We ran r2SCAN, against HSE06's band edges on Ge incorporated on the vanadium sublattice in Ba2V2O7 (#2) and found that its position of the defect's donor level below E_CBM is 4.63 eV, its EA − EV is 1.52 eV, its deepest defect transition level, from the nearer of the VBM and CBM is 1.52 eV, its defect PL peak position is 2.66 eV and its classical carrier capture barrier ΔEb is 1.84 eV. We ran r2SCAN, against HSE06's band edges on Cl in an interstitial position in InGa3O6 (#2) and found that its position of the defect's donor level below E_CBM is 1.28 eV, its EA − EV is 2.48 eV and its deepest defect transition level, from the nearer of the VBM and CBM is 1.28 eV. We ran r2SCAN, against HSE06's band edges on H in an interstitial position in GaAlSb2 (#122) and found that its position of the defect's donor level below E_CBM is 0.93 eV, its EA − EV is 0.46 eV, its deepest defect transition level, from the nearer of the VBM and CBM is 0.46 eV and its defect formation energy of interstitial hydrogen in the +1 charge state for EF at the top of the valence band is 1.45 eV. We ran r2SCAN, against HSE06's band edges on Co in an interstitial position in GaN and found that its position of the defect's donor level below E_CBM is 0.16 eV and its deepest defect transition level, from the nearer of the VBM and CBM is 1.03 eV.